According to r2SCAN shifted to the HSE06 gap, cubic antiperovskite lithium oxybromide has a long-wavelength limit of the optical refractive index n∞ of 1.81, a clamped-ion dielectric permittivity ε(∞) of 3.27, an index of refraction at 589 nm of 1.84, an Abbe no. of 39, a photon energy at which the direct absorption coefficient reaches 1 μm⁻¹ of 5.89 eV and a calculated optical absorption onset relative to Eg of 0.01 eV.
According to r2SCAN+rVV10 shifted to the HSE06 gap, Cs2PbIBrCl2 [I4mm] has a long-wavelength limit of the optical refractive index n∞ of 1.88, a clamped-ion dielectric permittivity ε(∞) of 3.52, an index of refraction at 589 nm of 1.95, a static electronic birefringence of 0.063, a double refraction for 589 nm light of 0.066 and an Abbe no. of 14.
According to r2SCAN shifted to the HSE06 gap, NbCoGe [F-43m] has a long-wavelength limit of the optical refractive index n∞ of 4.40, a clamped-ion dielectric permittivity ε(∞) of 19.4, an index of refraction at 589 nm of 5.97, a photon energy at which the direct absorption coefficient reaches 1 μm⁻¹ of 2.01 eV, a calculated optical absorption onset relative to Eg of 0.36 eV and a photon energy at which the direct absorption coefficient reaches 10 μm⁻¹ of 2.20 eV.
At the r2SCAN shifted to the HSE06 gap level, LaCuZnP2 [P3m1] shows a long-wavelength limit of the optical refractive index n∞ of 3.83, a clamped-ion dielectric permittivity ε(∞) of 14.7, an index of refraction at 589 nm of 4.16, a static electronic birefringence of 0.161, a double refraction for 589 nm light of 0.391 and a photon energy at which the direct absorption coefficient reaches 1 μm⁻¹ of 1.37 eV.
At the r2SCAN shifted to the HSE06 gap level, MgZn2BeO4 [I-42m] shows a long-wavelength limit of the optical refractive index n∞ of 1.80, a clamped-ion dielectric permittivity ε(∞) of 3.24, an index of refraction at 589 nm of 1.83, a static electronic birefringence of 0.017, a double refraction for 589 nm light of 0.017 and an Abbe no. of 35.
According to r2SCAN+U shifted to the HSE06 gap, vanadium oxydifluoride [P1] has a long-wavelength limit of the optical refractive index n∞ of 2.00, a clamped-ion dielectric permittivity ε(∞) of 4.02, an index of refraction at 589 nm of 2.22, a static electronic birefringence of 0.344, a double refraction for 589 nm light of 0.532 and a photon energy at which the direct absorption coefficient reaches 1 μm⁻¹ of 2.38 eV.
According to r2SCAN shifted to the HSE06 gap, aluminium sulfide [Cc] has a long-wavelength limit of the optical refractive index n∞ of 2.15, a clamped-ion dielectric permittivity ε(∞) of 4.61, an index of refraction at 589 nm of 2.22, a static electronic birefringence of 0.023, a double refraction for 589 nm light of 0.026 and an Abbe no. of 23.
According to r2SCAN shifted to the HSE06 gap, Pb3Zr2TiO9 [P3m1] has a long-wavelength limit of the optical refractive index n∞ of 2.35, a clamped-ion dielectric permittivity ε(∞) of 5.54, an index of refraction at 589 nm of 2.44, a static electronic birefringence of 0.050, a double refraction for 589 nm light of 0.062 and an Abbe no. of 21.
According to r2SCAN shifted to the HSE06 gap, Ca2HfZrN4 [P2/m] has a long-wavelength limit of the optical refractive index n∞ of 2.76, a clamped-ion dielectric permittivity ε(∞) of 7.64, an index of refraction at 589 nm of 3.37, a static electronic birefringence of 0.157, a double refraction for 589 nm light of 0.194 and a photon energy at which the direct absorption coefficient reaches 1 μm⁻¹ of 2.12 eV.
According to r2SCAN+U shifted to the HSE06 gap, SrNiOsO6 [P312] has a long-wavelength limit of the optical refractive index n∞ of 2.68, a clamped-ion dielectric permittivity ε(∞) of 7.16, an index of refraction at 589 nm of 2.71, a static electronic birefringence of 0.409, a double refraction for 589 nm light of 0.158 and a photon energy at which the direct absorption coefficient reaches 1 μm⁻¹ of 1.25 eV.
At the r2SCAN+U+rVV10 shifted to the HSE06 gap level, RbSrMnCl5 [C2/c] shows a long-wavelength limit of the optical refractive index n∞ of 1.60, a clamped-ion dielectric permittivity ε(∞) of 2.57, an index of refraction at 589 nm of 1.62, a static electronic birefringence of 0.017, a double refraction for 589 nm light of 0.018 and an Abbe no. of 45.
At the r2SCAN+rVV10 shifted to the HSE06 gap level, KCdNpCl6 [P-31c] shows a long-wavelength limit of the optical refractive index n∞ of 1.70, a clamped-ion dielectric permittivity ε(∞) of 2.88, an index of refraction at 589 nm of 1.73, a static electronic birefringence of 0.050, a double refraction for 589 nm light of 0.061 and an Abbe no. of 33.
According to r2SCAN+rVV10 shifted to the HSE06 gap, rhenium trichloride [R-3m] has a long-wavelength limit of the optical refractive index n∞ of 2.47, a clamped-ion dielectric permittivity ε(∞) of 6.11, a static electronic birefringence of 0.242, a double refraction for 589 nm light of 1.529 and a photon energy at which the direct absorption coefficient reaches 1 μm⁻¹ of 1.56 eV.
According to r2SCAN shifted to the HSE06 gap, CsLiNpO3 [Cmcm] has a long-wavelength limit of the optical refractive index n∞ of 1.93, a clamped-ion dielectric permittivity ε(∞) of 3.74, an index of refraction at 589 nm of 2.02, a static electronic birefringence of 0.284, a double refraction for 589 nm light of 0.405 and an Abbe no. of 10.
According to r2SCAN+U shifted to the HSE06 gap, Y2ZnNiO6 [R-3] has a long-wavelength limit of the optical refractive index n∞ of 2.55, a clamped-ion dielectric permittivity ε(∞) of 6.53, an index of refraction at 589 nm of 2.85, a static electronic birefringence of 0.039, a double refraction for 589 nm light of 0.028 and an Abbe no. of 5.3.
At the r2SCAN+rVV10 shifted to the HSE06 gap level, CsLiSeCl6 [P312] shows a long-wavelength limit of the optical refractive index n∞ of 1.97, a clamped-ion dielectric permittivity ε(∞) of 3.86, an index of refraction at 589 nm of 2.08, a static electronic birefringence of 0.014, a double refraction for 589 nm light of 0.024 and an Abbe no. of 11.
According to r2SCAN+U+rVV10 shifted to the HSE06 gap, BaCu2MnCl8 [C2/m] has a long-wavelength limit of the optical refractive index n∞ of 2.08, a clamped-ion dielectric permittivity ε(∞) of 4.32, a static electronic birefringence of 0.309, a double refraction for 589 nm light of 0.610 and a photon energy at which the direct absorption coefficient reaches 1 μm⁻¹ of 1.61 eV.
According to r2SCAN shifted to the HSE06 gap, gallium borate [Pnma] has a long-wavelength limit of the optical refractive index n∞ of 1.78, a clamped-ion dielectric permittivity ε(∞) of 3.17, an index of refraction at 589 nm of 1.80, a static electronic birefringence of 0.031, a double refraction for 589 nm light of 0.033 and an Abbe no. of 68.
At the r2SCAN shifted to the HSE06 gap level, Li2CdHfF8 [I-4] shows a long-wavelength limit of the optical refractive index n∞ of 1.52, a clamped-ion dielectric permittivity ε(∞) of 2.31, an index of refraction at 589 nm of 1.53, a static electronic birefringence of 0.010, a double refraction for 589 nm light of 0.011 and an Abbe no. of 93.
According to r2SCAN+U shifted to the HSE06 gap, BiNiPuO6 [P-31c] has a long-wavelength limit of the optical refractive index n∞ of 2.64, a clamped-ion dielectric permittivity ε(∞) of 6.95, an index of refraction at 589 nm of 3.32, a static electronic birefringence of 0.019, a double refraction for 589 nm light of 0.192 and a photon energy at which the direct absorption coefficient reaches 1 μm⁻¹ of 2.06 eV.
According to r2SCAN+rVV10 shifted to the HSE06 gap, Rb4DyHo3Se8 [R-3m] has a long-wavelength limit of the optical refractive index n∞ of 2.27, a clamped-ion dielectric permittivity ε(∞) of 5.16, an index of refraction at 589 nm of 2.41, a static electronic birefringence of 0.104, a double refraction for 589 nm light of 0.144 and a photon energy at which the direct absorption coefficient reaches 1 μm⁻¹ of 3.49 eV.
At the r2SCAN shifted to the HSE06 gap level, SrSeO4 [I41/a] shows a long-wavelength limit of the optical refractive index n∞ of 1.74, a clamped-ion dielectric permittivity ε(∞) of 3.01, an index of refraction at 589 nm of 1.75, a static electronic birefringence of 0.023, a double refraction for 589 nm light of 0.024 and an Abbe no. of 58.
According to r2SCAN+rVV10 shifted to the HSE06 gap, K2ZnTiSe4 [I-4] has a long-wavelength limit of the optical refractive index n∞ of 2.33, a clamped-ion dielectric permittivity ε(∞) of 5.42, an index of refraction at 589 nm of 2.61, a static electronic birefringence of 0.170, a double refraction for 589 nm light of 0.176 and a photon energy at which the direct absorption coefficient reaches 1 μm⁻¹ of 2.50 eV.
According to r2SCAN shifted to the HSE06 gap, ScAl2CON [R-3m] has a long-wavelength limit of the optical refractive index n∞ of 2.45, a clamped-ion dielectric permittivity ε(∞) of 6.01, an index of refraction at 589 nm of 2.65, a static electronic birefringence of 0.012, a double refraction for 589 nm light of 0.052 and a photon energy at which the direct absorption coefficient reaches 1 μm⁻¹ of 2.79 eV.